Mg14CoNi (space group Amm2, No. 38)
functional: r2SCAN
unit cell volume: 642.9 Å³
number of formula units Z: 2

weissbergite (thallium antimony disulfide) (space group P-1, No. 2)
functional: PBE
volume of the unit cell: 471.7 Å³
number of formula units Z: 4

KLaSiS4 (space group P21/m)
functional: PBEsol
cell volume V: 351.1 Å³
number of atoms in the cell: 14

ordered BeSn0.5Ge0.5BiAs (space group C2, No. 5)
functional: HSE06
unit cell volume (16 atoms): 397.7 Å³

coesite (SiO2) (space group C2/c)
functional: PBEsol
unit cell volume (Z = 16): 555.6 Å³
volume per atom: 11.57 Å³

YFe2AsP (space group Fmm2)
functional: PBEsol
cell volume V (Z = 4): 286.1 Å³

Nb2Co3Ga (space group P63/mmc, No. 194)
functional: PBE
unit cell volume (12 atoms): 160.4 Å³

CoFeN2 (space group P-4m2)
functional: PBE
volume of the unit cell: 38.19 Å³
number of atoms in the cell: 4

langbeinite-type Cs2Ni2Mo3O12
functional: r2SCAN+U
conventional cell volume: 1251 Å³
number of atoms in the cell: 76
volume per atom: 16.46 Å³

rutile-type cupric fluoride (space group P42/mnm, No. 136)
functional: PET-OMat-S (machine-learned potential)
conventional cell volume (6 atoms): 69.45 Å³
volume per atom: 11.57 Å³

TlBS3 (space group P21/c, No. 14)
functional: PBEsol
unit-cell volume (Z = 4): 414.5 Å³

YCr2Se4 (space group C2/m, No. 12)
functional: HSE06
conventional cell volume: 328.7 Å³
number of atoms in the cell: 14